Task: estimate the r2SCAN + spin-orbit coupling result for RbTlAu2I4 in I222, orthorhombic.
Answer: valence spin splitting 85 meV, valence spin splitting coefficient α 0.44 eV Å, conduction spin splitting 120 meV and conduction spin splitting coefficient α 0.99 eV Å

Q: What does r²SCAN give for TlB3O5 in C2/c?
A: The energy of formation is -2.3 eV per atom.

Q: What does r2SCAN shifted to the HSE06 gap give for gordonite (MgAl2(PO4)2(OH)2·8H2O)?
A: The onset of direct absorption at 1 per μm is 8.02 eV, the calculated onset above band gap is 1.02 eV, the onset of direct absorption at 10 per μm is 8.77 eV, the direct absorption at 589 nm is 0.00 per μm and the efficiency of an ideal solar cell 0.5 μm thick by direct absorption is 0.0 %.

Task: estimate the r2SCAN+U result for Li2V18O39 in C2/m, monoclinic.
Answer: nearest neighbours (V–O) 1.62 Å and nearest neighbours (Li–O) 1.96 Å

Task: estimate the r²SCAN result for SnV4S8 in F-43m, cubic.
Answer: distance to the next valence band of its spin 0.00 eV

Q: What does r2SCAN+U give for Ni3O2(BO3) in Pbam, orthorhombic?
A: The magnetisation is 0.43 T and the spin polarisation at Fermi level is 100 %.

Q: What does r2SCAN and r2SCAN+rVV10 give for Sn4GeTe4Se in R3m, rhombohedral?
A: The highest polar longitudinal frequency is 157 cm-1.

Task: estimate the r2SCAN+U+rVV10 result for NaCrCl4 in C2/c, monoclinic.
Answer: mean spins with what they induce (Cr) 3 μB